We ran r2SCAN+rVV10 on F-43m CuBr(110) on P-4m2 AlInP2(100) [zincblende (110)] and found that its ideal work of adhesion is 1.22 J m⁻², its minimum film–substrate interatomic distance is 2.18 Å and its interface dipole is -0.34 eV.
When fcc Cu (110) with a L12 Ni3Si (110) overlayer, coincidence cell 3 is calculated with r2SCAN+rVV10, the ideal work of separation (W_sep) is 4.84 J m⁻², the shortest distance across the interface is 2.43 Å and the contact potential difference Φ(Ni3Si) − Φ(Cu) is -0.369 eV.
We ran r2SCAN+rVV10 on Pm-3m ScPt3(100) on Im-3m W(100), fit 2 and found that its ideal work of separation (W_sep) is 5.04 J m⁻², its shortest distance across the interface is 2.49 Å and its contact potential difference Φ(ScPt3) − Φ(W) is 0.792 eV.
When orthorhombic BaTiO3 (100) with a cubic Ge (100) overlayer is calculated with r2SCAN+rVV10, the ideal work of separation (W_sep) is 1.58 J m⁻², the shortest distance across the interface is 1.97 Å and the interface dipole is 0.37 eV.
We ran r2SCAN+rVV10 on fcc Cu (100) with a pyrite-type CuS2 (100) overlayer and found that its ideal work of separation (W_sep) is 1.72 J m⁻², its shortest distance across the interface is 2.24 Å and its contact potential difference Φ(CuS2) − Φ(Cu) is 0.620 eV.
We ran r2SCAN+rVV10 on trigonal Ge2Sb2Te5 (0001) with a rock-salt GdSb (100) overlayer (remark: this method failed a lab check: work of separation) and found that its ideal work of separation (W_sep) is 0.44 J m⁻².
We ran r2SCAN+rVV10 on tetragonal Bi2OS2 (001) with a tetragonal Cu2HgSiTe4 (001) overlayer and found that its ideal work of separation (W_sep) is 0.45 J m⁻² and its shortest distance across the interface is 2.29 Å.
We ran r2SCAN+rVV10 on orthorhombic Ag2GeS3 (110) with a fcc Au (100) overlayer (remark: this method failed a lab check: work of separation) and found that its ideal work of separation (W_sep) is 1.25 J m⁻².
We ran r2SCAN+rVV10 on rock-salt TbN (100) with a trigonal Pr2O3 (0001) overlayer and found that its ideal work of separation (W_sep) is 1.44 J m⁻², its shortest distance across the interface is 2.20 Å and its interface dipole is 0.0291 eV.
When monoclinic HgCdO2 (100) with a hexagonal Pd2Si (10-10) overlayer is calculated with r2SCAN+rVV10 (remark: this method failed a lab check: work of separation), the ideal work of separation (W_sep) is 2.42 J m⁻².
When Pnma Co2Si(100) on Pm-3m Sc3InN(100) is calculated with r2SCAN+rVV10, the ideal work of separation (W_sep) is 4.45 J m⁻², the shortest distance across the interface is 1.88 Å and the contact potential difference Φ(Co2Si) − Φ(Sc3InN) is 0.69 eV.
We ran r2SCAN+rVV10 on hexagonal YCu5 (0001) with a fcc Pt (111) overlayer and found that its ideal work of separation (W_sep) is 4.96 J m⁻², its shortest distance across the interface is 2.60 Å and its contact potential difference Φ(Pt) − Φ(YCu5) is 1.61 eV.
We ran r2SCAN+rVV10 on tetragonal AlInAs2 (100) [zincblende (110)] with a cubic RuAl (110) overlayer (remark: this method failed a lab check: work of separation) and found that its ideal work of separation (W_sep) is 2.39 J m⁻².
We ran r2SCAN+rVV10 on Ni(001) on RuO2(100) (rutile structure) and found that its separation work is 2.97 J m⁻², its W_ad (capped at 2γ_metal) is 2.97 J m⁻², its θ_c is 89 deg and its interfacial distance is 1.42 Å.
We ran r2SCAN+rVV10 on cubic CoSi2 (110) with a cubic VN (100) overlayer and found that its ideal work of separation (W_sep) is 1.71 J m⁻², its shortest distance across the interface is 1.85 Å and its contact potential difference Φ(VN) − Φ(CoSi2) is -1.23 eV.
When the Pd (111)–YAlO3 (100) interface is calculated with r2SCAN+rVV10 (remark: this method failed a lab check: a work of adhesion's change between two substrates), the separation work is 1.43 J m⁻², the W_ad (capped at 2γ_metal) is 1.43 J m⁻² and the θ_c is 104 deg.
When C-type Dy2O3 (110) with a monoclinic TaSb2 (20-1) overlayer is calculated with r2SCAN+rVV10 (remark: this method failed a lab check: work of separation), the ideal work of separation (W_sep) is 0.73 J m⁻².
When C2/m Lu2Si2O7(010) on R-3 ZnPtF6(12-32) is calculated with r2SCAN+rVV10, the ideal work of separation (W_sep) is 1.53 J m⁻², the shortest distance across the interface is 1.90 Å and the interface dipole is -1.59 eV.
When antiperovskite K3OI (100) with a hexagonal C (0001) overlayer is calculated with r2SCAN+rVV10 (remark: this method failed a lab check: work of separation), the ideal work of separation (W_sep) is 0.401 J m⁻².
We ran r2SCAN+rVV10 on the Al (111)–SnO (001) interface (remark: this method failed its lab check) and found that its separation work is 0.55 J m⁻², its W_ad (capped at 2γ_metal) is 0.55 J m⁻² and its θ_c is 118 deg.
We ran r2SCAN+rVV10 on rhombohedral Ca2AsI (0001) with a pyrochlore La2Zr2O7 (110) overlayer and found that its ideal work of separation (W_sep) is 0.15 J m⁻², its shortest distance across the interface is 3.34 Å and its interface dipole is 0.15 eV.
We ran r2SCAN+rVV10 on tetragonal CdSnAs2 (110) with a cubic CdSe (110) overlayer and found that its ideal work of separation (W_sep) is 1.08 J m⁻², its shortest distance across the interface is 2.58 Å and its interface dipole is 0.199 eV.
When hexagonal BeO (11-20) with a trigonal BaMg2Bi2 (0001) overlayer is calculated with r2SCAN+rVV10, the ideal work of separation (W_sep) is 0.383 J m⁻², the shortest distance across the interface is 2.28 Å and the interface dipole is 0.798 eV.
When cubic GaAs (100) with a trigonal CaMg2Sb2 (0001) overlayer, coincidence cell 4 is calculated with r2SCAN+rVV10, the ideal work of separation (W_sep) is 0.972 J m⁻², the shortest distance across the interface is 2.54 Å and the interface dipole is -0.978 eV.